DFT results

formula, space group, method, remark, zone-center transverse-optic mode frequency ω_TO [cm^-1], measured
B1 LiF, -, r²SCAN+rVV10, -, 331, "zone-centre TO phonon 306 cm⁻¹ (295 K, main mode of two-oscillator fit, infrared reflectivity oscillator fit)"
CuAs₂O₄, P4₂/mbc, r²SCAN+rVV10, the highest polar mode's, 750, -
3C-SiC, F-43m, "PET-OMat, harmonic, on a structure that the potential relaxed and DFT didn't", -, 777, "zone-centre TO phonon 794 cm⁻¹ (zincblende, 298 K)"